Computed values

Ba3Ga2Si3 [Cmcm, no. 63] was studied in r²SCAN, where its real part of the dielectric function at 633 nm equals 11 and its dielectric loss factor ε″ at 633 nm wavelength equals 17.
(001)-oriented PdGe contact on (111)-oriented germanium, with arsenic substituted for germanium at the interface (1.2×10¹⁴ per cm²) was studied in HSE06 (remark: the reference site may not be converged; an idealized interface; the same calculation in r2SCAN failed its lab check), where its dopant segregation energy (interface minus Ge bulk) equals -1.01 eV, its interface segregation energy with respect to a bulk-like site in PdGe equals -0.60 eV and its partition energy ΔE_part (PdGe − Ge) equals -0.41 eV.
Within r²SCAN+rVV10, ZnO(11-20) [P63mc] on an InPO4(011) [Cmcm] substrate is found to have a work of separation (WoS) of 1.17 J m⁻², a shortest distance across the interface of 1.93 Å and an interface dipole Δ of -0.49 eV.
Within r²SCAN, D03 Ta3W [Fm-3m] is found to have a bulk modulus B_0 of 230 GPa.
AlMo3N5 [P2/c] was studied in r²SCAN, where its maximum local moment m_max equals 0.83 μ_B, its saturation magnetization equals 0.00 T and its modulus of the electron spin polarization P(E_F) equals 0.00 %.
Within r²SCAN, PZT 50/50 [R3m, no. 160] (remark: signs depend on the cell's orientation) is found to have an ionic contribution to the Pockels coefficient r33 of 14.2 pm/V, an ionic contribution to the Pockels coefficient r51 of 12.4 pm/V, an ionic contribution to the Pockels coefficient r22 of -8.48 pm/V and an ionic contribution to the Pockels coefficient r13 of 5.36 pm/V.
Si(111) [Fd-3m] on a NbO2(101) [I41/a] substrate was studied in r²SCAN+rVV10, where its shortest distance across the interface equals 1.70 Å.
Within r²SCAN+rVV10, SrAuNpTe3 [Cmcm, no. 63] is found to have a cohesive energy per atom of 4.29 eV atom⁻¹ and a ρ of 8.05 g/cm^3.